DFT results

When HfCo2Ga5 in I4/mmm, #139 is calculated with DFT (PBEsol), the volume of the conventional unit cell (Z = 2) is 224.4 Å³ and the volume per atom is 14.03 Å³.
We ran DFT (PBEsol) on rock-salt ZrC in Fm-3m and found that its cell volume V (8 atoms) is 102.0 Å³ and its volume per atom is 12.74 Å³.